DFT results

## Cu<sub>2</sub>Se<sub>3</sub> (P2<sub>1</sub>/m)
r2SCAN+rVV10 results
cell volume V (Z = 2): 218.3 Å³
volume per atom: 21.83 Å³

## Hf2N2O (Cmc21)
r²SCAN results
unit-cell volume: 401.2 Å³
number of atoms in the cell: 20
volume per atom: 20.06 Å³